{"compound": "cesium thallium cadmium fluoride (Cs2Tl2CdF6)", "space_group": "C2/m", "method": "r²SCAN", "mean electron effective mass [electron masses]": 0.85}
{"compound": "tantalum molybdenum nitride (TaMoN2)", "space_group": "Pmma", "method": "HSEsol+SOC", "density of states within about 0.2 eV of the Fermi level [states/eV per atom]": 0.331}
{"compound": "rubidium indium plutonium chloride (Rb2InPuCl6)", "space_group": "P2_1/c", "method": "HSE", "computed band gap [eV]": 3.05}
{"compound": "silver bismuth indium sulfide (AgBi2InS5)", "space_group": "Cmc2_1", "method": "r²SCAN", "electron mass (along a) [m_e]": 0.21, "electron mass (along c) [m_e]": 1.3, "electron mass (along b) [m_e]": 2.3}
{"compound": "Ti4Co3Ir", "space_group": "R-3m", "method": "r²SCAN", "log moment slope with log volume": 1.84, "hydrostatic bulk modulus [GPa]": 181}
{"compound": "BaSrCaWO6", "space_group": "P222", "method": "r²SCAN", "nearest neighbours (W–O) [Å]": 1.91, "nearest neighbours (Ca–O) [Å]": 2.27, "nearest neighbours (Sr–O) [Å]": 2.55, "nearest neighbours (Ba–O) [Å]": 2.72}
{"compound": "AuCu contact on GaN (10-10)", "method": "r²SCAN", "interface energy [J/m²]": 1.62}
{"compound": "C12H12I3N2Sb", "space_group": "P-1", "method": "r2SCAN+rVV10", "formation energy [eV per atom]": -0.08}
{"compound": "zinc beryllium telluride (ZnBe3Te4)", "space_group": "I-42m", "method": "r2SCAN+rVV10", "density [g/cm³]": 5.27, "energy above competing phases [meV/atom]": 10, "cohesive energy [eV/atom]": 3.39}
{"compound": "melt-quenched amorphous Sb–Te–Se (57 at.% Sb, 28 at.% Te and 15 at.% Se)", "method": "r2SCAN+rVV10", "remark": "a learned potential made the glass; this method failed its lab check; its conductivities tend to be low", "Allen-Feldman thermal conductivity (600 K) [W/(m K)]": 0.165}
{"compound": "intermetallic SrMg2Cu", "space_group": "R3m", "method": "WC", "remark": "doubtful: it includes the strain energy of another functional's geometry", "formation energy [eV per atom]": 0.01}
{"compound": "ordered Ta0.5Nb0.5CoSn", "space_group": "Pm", "method": "r²SCAN", "formation energy [eV per atom]": -0.27}
{"compound": "ordered In0.5Ga0.5Pd", "space_group": "Cmcm", "method": "HSE", "formation energy [eV per atom]": -0.71}
{"compound": "ordered Mg0.2Cd0.8O", "space_group": "I4/m", "method": "GGA-PBEsol", "lowest optical phonon at the zone centre (negative if imaginary) [cm⁻¹]": 107.8}
{"compound": "intermetallic ZrNi2Cd3", "space_group": "P6/mmm", "method": "PET-OMat-S (machine-learned potential)", "shear modulus (Hill average) [GPa]": 40.83, "Young's modulus (Hill average) [GPa]": 108.6, "elastic constant C11 [GPa]": 155.0, "elastic constant C12 [GPa]": 94.07, "elastic constant C13 [GPa]": 69.61, "elastic constant C33 [GPa]": 178.6}
{"compound": "calcium platinum germanide (CaPtGe)", "space_group": "Imm2", "method": "r²SCAN", "field gradient Vzz (Ge) [×10²¹ V/m²]": 7.23, "field gradient's asymmetry (Ge)": 0.10, "quadrupole coupling size (Ge) [MHz]": 34.3, "highest NQR line (Ge) [MHz]": 5.71}
{"compound": "intermetallic Ta4Pd", "space_group": "Fmmm", "method": "PET-MAD-S 1.6 (machine-learned potential)", "formation energy [eV per atom]": -0.11}
{"compound": "intermetallic Ta3W2Ru (110) surface", "space_group": "P4/mmm", "system": "9.0 Å film", "method": "HSE", "computed band gap [eV]": 0.00}
{"compound": "Sr2IrSbN", "space_group": "P4/mmm", "method": "r2SCAN+rVV10", "plasma frequency [eV]": 4.90, "rms Fermi velocity [×10⁵ m/s]": 7.25, "resistivity times mean free path [×10⁻¹⁶ Ω m²]": 16.4, "lowest plasma frequency [eV]": 2.09, "highest plasma frequency [eV]": 7.96, "resistivity times mean free path along best axis [×10⁻¹⁶ Ω m²]": 6.81}
{"compound": "Ba2LaReO6", "space_group": "Fm-3m", "method": "r²SCAN", "mean Bader basin volume (Ba) [Å³]": 24.2, "mean Bader basin volume (La) [Å³]": 17.3, "mean Bader basin volume (Re) [Å³]": 10.0, "mean Bader basin volume (O) [Å³]": 14.0}
{"compound": "silver zinc aluminum telluride (AgZn2AlTe4)", "space_group": "I-42m", "system": "(101) slab", "method": "r2SCAN+rVV10", "surface energy [J/m²]": 0.50}
{"compound": "C12H20MgN2", "space_group": "P-1", "method": "r2SCAN+rVV10", "computed least direct gap [eV]": 1.76}
{"compound": "SiTeS", "space_group": "P2_1/c", "method": "r²SCAN", "net magnetic moment [μB per atom]": 0.00}
{"compound": "yttrium indium fluoride (YInF6)", "space_group": "Fm-3m", "system": "p-type transport", "method": "r2SCAN with spin–orbit coupling", "highest power factor over relaxation time (300 K) [×10¹⁰ W/(m K² s)]": 32, "highest power factor over relaxation time (600 K) [×10¹⁰ W/(m K² s)]": 42, "highest power factor over relaxation time (900 K) [×10¹⁰ W/(m K² s)]": 46}